Calculated properties

When As2OS2 (space group P-1, triclinic) is calculated with r2SCAN+rVV10, the hole mass (at 19° from [1−10]) is 0.95 m_e, the hole mass (at 6° from [110]) is 1.7 m_e and the hole mass (at 6° from the normal to the ab plane) is 9.1 m_e.
We ran r2SCAN+U+rVV10 on Rb2SrMnBr6 (space group Fm-3m) and found that its field gradient Vzz (Br) is 11.8 ×10²¹ V/m², its field gradient's asymmetry (Br) is 0.00, its quadrupole coupling size (Br) is 88.2 MHz and its highest NQR line (Br) is 44.1 MHz.
We ran r2SCAN+rVV10 on C26H24N2O6 (space group P-1, triclinic) and found that its electron density of states mass is 5.1 m_e, its effective density of conduction states at 300 K is 2.9e+20 per cm³, its distance to the next conduction band is 0.23 eV, its hole density of states mass is 16 m_e, its effective density of valence states at 300 K is 1.6e+21 per cm³ and its distance to the next valence band is 0.55 eV.
We ran DFT (r2SCAN) on Hf2NbMn3 (space group Amm2, orthorhombic) and found that its sizes of spin moments (with spin-orbit coupling, Nb) is 0.19 μB.
We ran HSE06 with spin–orbit coupling on electrons in Te2O3F2 (space group P-1, triclinic) and found that its Seebeck coefficient at 300 K (doping 1e+18 per cm³) is -561 μV/K, its Seebeck coefficient at 300 K (doping 1e+19 per cm³) is -364 μV/K, its Seebeck coefficient at 300 K (doping 1e+20 per cm³) is -184 μV/K and its Seebeck coefficient at 300 K (doping 1e+21 per cm³) is -65 μV/K.
We ran r2SCAN+DMFT at 600 K on gamma-Nb4N3 (space group I4/mmm) and found that its magnetic ions' share of the states at the poorer edge of the gap by DMFT, taken as 0 if there is no gap or a wide band sets it is 0.00 %.
We ran DFT (r2SCAN) on LiCa2Pd3 (space group R-3m, rhombohedral) and found that its resistivity times mean free path along worst axis is 22.0 ×10⁻¹⁶ Ω m².
When Ra2ThO4 (space group Pbam, orthorhombic) is calculated with hybrid DFT (HSE06), the calculated least direct gap is 4.30 eV, the calculated band gap with spin-orbit coupling is 3.93 eV and the calculated least direct gap with spin-orbit coupling is 4.05 eV.
We ran HSE06+BSE on Rb2AgYF6 (space group Fm-3m) and found that its binding energy of the lowest direct exciton is 2.816 eV.
We ran DFT (r2SCAN) on Fe2NiPt4Cu (space group P4mm, tetragonal) and found that its electrons per atom (filled shells, Fe 3d) is 6.5, its band centre from the Fermi level (filled shells, Fe 3d) is -3.35 eV, its electrons per atom (filled shells, Ni 3d) is 8.7, its band centre from the Fermi level (filled shells, Ni 3d) is -2.17 eV, its electrons per atom (filled shells, Pt 5d) is 9.1 and its band centre from the Fermi level (filled shells, Pt 5d) is -3.62 eV.
When Ca2MnPaO6 (space group P2_1/c, monoclinic) is calculated with r2SCAN+U, the calculated band gap is 2.06 eV.
We ran r2SCAN+rVV10 on Ba3Sn2S7 (space group P2_1/c, monoclinic) and found that its formation energy is -1.56 eV per atom.